DFT results

Within r2SCAN+rVV10, DyTlS2 in R-3m, No. 166 is found to have a CV at 50 K of 40.4 J/(mol K), a CV at 100 K of 68.0 J/(mol K), a CV at 200 K of 88.8 J/(mol K), a CV at 298 K of 94.4 J/(mol K), a CV at 600 K of 98.4 J/(mol K) and a CV at 1000 K of 99.2 J/(mol K).

AlPtPdMg in F-43m, No. 216 was studied in r2SCAN, where its energy above hull (E_hull) equals 0.0 meV per atom, its cohesive energy (E_coh) equals 4.70 eV/atom, its density of states at the Fermi level equals 0.35 per eV per atom, its unenhanced Sommerfeld coefficient γ equals 3.32 mJ/(mol K²), its ρ_calc equals 9.90 g/cm^3 and its spin-orbit-corrected formation energy per atom equals -0.914 eV/atom.

Mg2BO3F in Pnma, No. 62 was studied in r2SCAN, where its vibrational entropy at 50 K equals 2.1 J/(mol K), its vibrational entropy at 100 K equals 15.4 J/(mol K), its vibrational entropy at 200 K equals 58.1 J/(mol K), its vibrational entropy at 298 K equals 98.7 J/(mol K), its vibrational entropy at 600 K equals 193.9 J/(mol K) and its vibrational entropy at 1000 K equals 275.1 J/(mol K).

Within PBEsol, PdB in P-3m1, No. 164 is found to have a 298.15 K entropy of 41.10 J/(mol K).

Rh2MgBa3O9 in P63/mmc, No. 194 was studied in r2SCAN, where its CV at 50 K equals 63 J/(mol K), its CV at 100 K equals 144 J/(mol K), its CV at 200 K equals 253 J/(mol K), its CV at 298 K equals 304 J/(mol K), its CV at 600 K equals 354 J/(mol K) and its CV at 1000 K equals 366 J/(mol K).

Within r2SCAN, Zn17TiHf in R3m, No. 160 is found to have an energy above hull (E_hull) of 30 meV per atom, a cohesive energy (E_coh) of 2.00 eV/atom, a density of states at the Fermi level of 0.28 per eV per atom, an unenhanced Sommerfeld coefficient γ of 12.5 mJ/(mol K²), a ρ_calc of 8.05 g/cm^3 and a spin-orbit-corrected formation energy per atom of -0.098 eV/atom.

VBi6O12 in R-3, No. 148 was studied in r2SCAN, where its energy above hull (E_hull) equals 103 meV per atom, its cohesive energy (E_coh) equals 4.19 eV/atom, its density of states at the Fermi level equals 0.43 per eV per atom, its unenhanced Sommerfeld coefficient γ equals 19.4 mJ/(mol K²), its ρ_calc equals 8.90 g/cm^3 and its spin-orbit-corrected formation energy per atom equals -1.280 eV/atom.

AuCuRb2Br6 in I4/mmm, No. 139 was studied in r2SCAN+rVV10, where its CV at 50 K equals 161 J/(mol K), its CV at 100 K equals 212 J/(mol K), its CV at 200 K equals 238 J/(mol K), its CV at 298 K equals 244 J/(mol K), its CV at 600 K equals 248 J/(mol K) and its CV at 1000 K equals 249 J/(mol K).

Mg23Y6Se in Fm-3m, No. 225 was studied in r2SCAN, where its energy above hull (E_hull) equals 0.0 meV per atom, its cohesive energy (E_coh) equals 2.44 eV/atom, its density of states at the Fermi level equals 0.60 per eV per atom, its unenhanced Sommerfeld coefficient γ equals 42.0 mJ/(mol K²) and its ρ_calc equals 2.68 g/cm^3.

Ba6PtAu2O in P21/c was studied in r2SCAN, where its energy above hull (E_hull) equals 55 meV per atom, its cohesive energy (E_coh) equals 3.80 eV/atom, its density of states at the Fermi level equals 0.57 per eV per atom, its unenhanced Sommerfeld coefficient γ equals 13.5 mJ/(mol K²), its ρ_calc equals 6.74 g/cm^3 and its spin-orbit-corrected formation energy per atom equals -1.029 eV/atom.

Within PBEsol+DMFT, In3PdRu2Sc3 in P-62m, No. 189 is found to have a Sommerfeld parameter γ of 18.774 mJ/(mol K²).

amorphous Bi21Si10Te69 oxide was studied in r2SCAN+rVV10 (remark: a learned potential made the glass), where its phonon entropy Sph (T = 300 K) equals 2.95 k_B per atom and its zero-point energy per atom equals 62.9 meV per atom.